Ba2NdBiO6 [C2/m] by DFT-r2SCAN -> electron density-of-states effective mass 0.43 m₀, 300 K effective density of conduction-band states N_C 7.1e+18 cm⁻³, gap to the next-higher conduction band 3.68 eV, hole effective mass m_h* 3.1 m₀, valence band DOS mass 4.8 m₀, effective DOS N_v (T = 300 K) 2.6e+20 cm⁻³
BiZnSr2N [P2_1/m, no. 11] by r2SCAN+rVV10 -> electron density-of-states effective mass 2.1 m₀, 300 K effective density of conduction-band states N_C 7.6e+19 cm⁻³, gap to the next-higher conduction band 0.00 eV, hole effective mass m_h* 0.15 m₀, valence band DOS mass 0.35 m₀, effective DOS N_v (T = 300 K) 5.2e+18 cm⁻³
LiTiO5P [P-1, no. 2] by DFT-r2SCAN -> electron density-of-states effective mass 8.0 m₀, 300 K effective density of conduction-band states N_C 5.6e+20 cm⁻³, gap to the next-higher conduction band 0.00 eV, hole effective mass m_h* 5.9 m₀, valence band DOS mass 9.3 m₀, effective DOS N_v (T = 300 K) 7.1e+20 cm⁻³
SrGeV2O8 [C2/c, no. 15] by DFT-r2SCAN -> electron density-of-states effective mass 7.9 m₀, 300 K effective density of conduction-band states N_C 5.6e+20 cm⁻³, gap to the next-higher conduction band 0.00 eV, hole effective mass m_h* 4.2 m₀, valence band DOS mass 7.0 m₀, effective DOS N_v (T = 300 K) 4.7e+20 cm⁻³
KAlAs2O7 [P-1] by DFT-r2SCAN -> electron density-of-states effective mass 0.51 m₀, 300 K effective density of conduction-band states N_C 9.1e+18 cm⁻³, gap to the next-higher conduction band 1.47 eV, hole effective mass m_h* 5.9 m₀, valence band DOS mass 6.9 m₀, effective DOS N_v (T = 300 K) 4.5e+20 cm⁻³
NpLi2Cs2Se4 [C2/m, no. 12] by r2SCAN+rVV10 -> electron density-of-states effective mass 9.4 m₀, 300 K effective density of conduction-band states N_C 7.2e+20 cm⁻³, ΔE to next CB (same spin) 0.01 eV, hole effective mass m_h* 3.4 m₀, valence band DOS mass 4.2 m₀, effective DOS N_v (T = 300 K) 2.2e+20 cm⁻³
HgAg3Na3Cl8 [R-3m, no. 166] by DFT-r2SCAN -> electron density-of-states effective mass 0.58 m₀, 300 K effective density of conduction-band states N_C 1.1e+19 cm⁻³, gap to the next-higher conduction band 1.37 eV, hole effective mass m_h* 4.0 m₀, valence band DOS mass 10 m₀, effective DOS N_v (T = 300 K) 8.1e+20 cm⁻³
RhCs3Br6 [C2/m, no. 12] by r2SCAN+rVV10 -> electron density-of-states effective mass 2.0 m₀, 300 K effective density of conduction-band states N_C 7.2e+19 cm⁻³, gap to the next-higher conduction band 0.04 eV, hole effective mass m_h* 9.6 m₀, valence band DOS mass 14 m₀, effective DOS N_v (T = 300 K) 1.3e+21 cm⁻³
FeSrF5 [Immm, no. 71] by r2SCAN+U -> electron density-of-states effective mass 38 m₀, 300 K effective density of conduction-band states N_C 5.8e+21 cm⁻³, ΔE to next CB (same spin) 0.11 eV, hole effective mass m_h* 2.4 m₀, valence band DOS mass 10 m₀, effective DOS N_v (T = 300 K) 8.4e+20 cm⁻³
Ce2LaK3S6 [C2/m, no. 12] by r2SCAN+rVV10 -> electron density-of-states effective mass 2.6 m₀, 300 K effective density of conduction-band states N_C 1.1e+20 cm⁻³, ΔE to next CB (same spin) 0.00 eV, separation between E_c↑ and E_c↓ 0.11 eV, valence band DOS mass 14 m₀, effective DOS N_v (T = 300 K) 1.3e+21 cm⁻³
Al2TiI4Br4 [C2/m] by r2SCAN+U+rVV10 -> electron density-of-states effective mass 11 m₀, 300 K effective density of conduction-band states N_C 9.1e+20 cm⁻³, ΔE to next CB (same spin) 0.31 eV, hole effective mass m_h* 21 m₀, valence band DOS mass 11 m₀, effective DOS N_v (T = 300 K) 8.6e+20 cm⁻³
Bi2Au3K2Cs [R-3m, no. 166] by r2SCAN+rVV10 -> electron density-of-states effective mass 0.24 m₀, 300 K effective density of conduction-band states N_C 3e+18 cm⁻³, gap to the next-higher conduction band 0.77 eV, hole effective mass m_h* 0.35 m₀, valence band DOS mass 2.1 m₀, effective DOS N_v (T = 300 K) 7.6e+19 cm⁻³
GaAuLa2Se5 [Cmc2_1, no. 36] by r2SCAN+rVV10 -> electron density-of-states effective mass 0.23 m₀, 300 K effective density of conduction-band states N_C 2.8e+18 cm⁻³, gap to the next-higher conduction band 0.71 eV, hole effective mass m_h* 0.98 m₀, valence band DOS mass 1.1 m₀, effective DOS N_v (T = 300 K) 2.8e+19 cm⁻³
PbSrGeO5 [C2/c, no. 15] by DFT-r2SCAN -> electron density-of-states effective mass 0.40 m₀, 300 K effective density of conduction-band states N_C 6.3e+18 cm⁻³, gap to the next-higher conduction band 2.49 eV, hole effective mass m_h* 2.2 m₀, valence band DOS mass 5.4 m₀, effective DOS N_v (T = 300 K) 3.2e+20 cm⁻³
C20H10F2N2O2 [P-1, no. 2] by r2SCAN+rVV10 -> electron density-of-states effective mass 6.6 m₀, 300 K effective density of conduction-band states N_C 4.2e+20 cm⁻³, gap to the next-higher conduction band 0.16 eV, hole effective mass m_h* 4.7 m₀, valence band DOS mass 8.9 m₀, effective DOS N_v (T = 300 K) 6.7e+20 cm⁻³
PuInNa2I6 [R3, no. 146] by r2SCAN+rVV10 -> electron density-of-states effective mass 11 m₀, 300 K effective density of conduction-band states N_C 9.3e+20 cm⁻³, ΔE to next CB (same spin) 0.00 eV, separation between E_c↑ and E_c↓ 1.72 eV, hole effective mass m_h* 1.7 m₀, valence band DOS mass 2.0 m₀